Calculated properties

Sc$_5$Ge$_3$ in P6$_3$/mcm, dilute P dopant by r²SCAN (remark: it replaces Ge; with a chemical potential of -2.45 eV for the replaced atom) → enthalpy of dissolution of the solute from its elemental form -3.44 eV
C49 ZrSi$_2$, dilute Bi dopant by r²SCAN (remark: it replaces Si; with a chemical potential of -0.01 eV for the replaced atom) → enthalpy of dissolution of the solute from its elemental form 1.79 eV
rock-salt TaC in Fm$\bar{3}$m, dilute Cu dopant by r²SCAN (remark: it replaces Ta; with a chemical potential of -1.38 eV for the replaced atom) → enthalpy of dissolution of the solute from its elemental form 2.43 eV
ScGe in Cmcm, dilute Ga dopant by r²SCAN (remark: it replaces Ge; with a chemical potential of -0.61 eV for the replaced atom) → enthalpy of dissolution of the solute from its elemental form -0.40 eV
SrAl$_4$ in I4/mmm, dilute Mn dopant by r²SCAN (remark: it replaces Al; with a chemical potential of -0.2 eV for the replaced atom) → enthalpy of dissolution of the solute from its elemental form -0.06 eV
Ni2In-type MnPtGa, dilute V dopant by r²SCAN (remark: it replaces Mn; with a chemical potential of -0.53 eV for the replaced atom) → enthalpy of dissolution of the solute from its elemental form -0.45 eV
ordered InSb$_{0.75}$As$_{0.25}$ in P$\bar{4}$3m, dilute Mn dopant by r2SCAN+rVV10 (remark: it replaces In; with a chemical potential of -0.4 eV for the replaced atom) → enthalpy of dissolution of the solute from its elemental form 0.30 eV
Hf$_3$Cu$_4$Si$_2$ in P$\bar{6}$2m, dilute Nb dopant by r²SCAN (remark: it replaces Hf; with a chemical potential of -0.9 eV for the replaced atom) → enthalpy of dissolution of the solute from its elemental form -0.14 eV